Calculations on YIn4Cl7 in C2/m with r²SCAN+rVV10 yield a 4d orbital population per Y atom (occupied states) of 1.6, a 5s orbital population per In atom (occupied states) of 1.8, a centre of gravity of the occupied In 5s states with respect to the top of the valence band of -2.66 eV, a 5p orbital population per In atom (occupied states) of 0.8, a 3p orbital population per Cl atom (occupied states) of 5.4 and a centre of gravity of the occupied Cl 3p states with respect to the top of the valence band of -3.33 eV.
With r²SCAN+U+rVV10, we obtain for monoclinic Cs2LiMnCl6 in C2/m a 5p orbital population per Cs atom (occupied states) of 6.0, a centre of gravity of the occupied Cs 5p states with respect to the top of the valence band of -6.54 eV, a 3d orbital population per Mn atom (occupied states) of 5.1, a centre of gravity of the occupied Mn 3d states with respect to the top of the valence band of -3.91 eV, a 3p orbital population per Cl atom (occupied states) of 5.6 and a centre of gravity of the occupied Cl 3p states with respect to the top of the valence band of -2.04 eV.